Calculated properties

According to r2SCAN with HSE06 band edges, a hydrogen interstitial defect in monoclinic Mg$_{2}$Ge$_{3}$O$_{8}$ in C2/m (remark: further charges may be stable) has an unpaired electron number in the q = +1 state of 0.00 and an unpaired electron number in the q = 0 state of 1. At the r2SCAN with HSE06 band edges level, a silicon atom occupying an arsenic lattice site in monoclinic SrZn$_{2}$(AsO$_{4}$)$_{2}$ in P2$_{1}$/c (crystallographic site 4e, x/a = 0.06, y/b = 0.08, z/c = 0.75) (remark: further charges may be stable) shows an unpaired electron number in the q = 0 state of 1 and an unpaired electron number in the q = -1 state of 0.00. According to r2SCAN with HSE06 band edges, a strontium atom occupying a carbon lattice site in 4H-SiC (position 2a, x/a = 0, y/b = 0, z/c = 0.19) (remark: further charges may be stable) has an unpaired electron number in the q = +4 state of 0.00, an unpaired electron number in the q = +3 state of 1, an unpaired electron number in the q = +2 state of 0.00, an unpaired electron number in the q = +1 state of 1 and an unpaired electron number in the q = -1 state of 1. At the r2SCAN with HSE06 band edges level, a titanium atom occupying an aluminum lattice site in rhombohedral ordered Ga$_{0.5}$Al$_{0.5}$F$_{3}$ in R$\bar{3}$ shows an unpaired electron number in the q = +1 state of 0.00, an unpaired electron number in the q = 0 state of 1 and an unpaired electron number in the q = -1 state of 2. At the r2SCAN+rVV10 with HSE06 band edges level, a chromium atom occupying a tellurium lattice site in β-Tl$_{2}$TeO$_{3}$ shows an unpaired electron number in the q = +2 state of 0.00, an unpaired electron number in the q = +1 state of 1, an unpaired electron number in the q = 0 state of 0.00, an unpaired electron number in the q = -1 state of 1 and an unpaired electron number in the q = -2 state of 2. According to r2SCAN+rVV10 with HSE06 band edges, a vacant arsenic site in luzonite-type In$_{0.25}$Ga$_{0.75}$As has an unpaired electron number in the q = +1 state of 0.00, an unpaired electron number in the q = 0 state of 1, an unpaired electron number in the q = -1 state of 0.00 and an unpaired electron number in the q = -2 state of 1. At the r2SCAN+rVV10 with HSE06 band edges level, a vacant aluminum site in cubic ordered In$_{0.25}$Al$_{0.75}$Sb in P$\bar{4}$3m (remark: further charges may be stable) shows an unpaired electron number in the q = +1 state of 0.00, an unpaired electron number in the q = -1 state of 2, an unpaired electron number in the q = -2 state of 1 and an unpaired electron number in the q = -3 state of 0.00.